First-principles data

When MnBrCl2 (space group C2/m) is calculated with r2SCAN+U+rVV10, the hole DOS mass m_dh is 10 m0, the valence-band effective DOS at room temperature is 8.2e+20 per cm³ and the separation of the two highest valence bands in the VBM spin channel is 0.16 eV.
We ran r2SCAN+rVV10 on BiCdI (space group P2_1/m) and found that its hole DOS mass m_dh is 1.2 m0, its valence-band effective DOS at room temperature is 3.2e+19 per cm³ and its energy separation between the two highest valence bands is 0.36 eV.
When Na2CaP2S6·8H2O (space group C2/c) is calculated with r2SCAN+rVV10, the hole DOS mass m_dh is 6.8 m0, the valence-band effective DOS at room temperature is 4.4e+20 per cm³ and the energy separation between the two highest valence bands is 0.00 eV.
We ran r2SCAN+rVV10 on Pb(XeF2)3(AsF6)2 (space group C2/m) and found that its hole DOS mass m_dh is 2.5 m0, its valence-band effective DOS at room temperature is 9.7e+19 per cm³ and its energy separation between the two highest valence bands is 0.02 eV.
We ran r2SCAN+rVV10 on HfGeS4 (space group Cmc2_1) and found that its hole DOS mass m_dh is 0.68 m0, its valence-band effective DOS at room temperature is 1.4e+19 per cm³ and its energy separation between the two highest valence bands is 0.81 eV.
When InSI (space group P2_1/c) is calculated with r2SCAN+rVV10, the hole DOS mass m_dh is 5.5 m0, the valence-band effective DOS at room temperature is 3.2e+20 per cm³ and the energy separation between the two highest valence bands is 0.00 eV.
When C12H12ErNaO12 (space group C222_1) is calculated with r2SCAN+rVV10, the hole DOS mass m_dh is 5.6 m0, the valence-band effective DOS at room temperature is 3.3e+20 per cm³ and the energy separation between the two highest valence bands is 0.28 eV.
We ran r2SCAN+rVV10 on SrSnBr4 (space group P2/m) and found that its hole DOS mass m_dh is 2.4 m0, its valence-band effective DOS at room temperature is 9.5e+19 per cm³ and its energy separation between the two highest valence bands is 1.34 eV.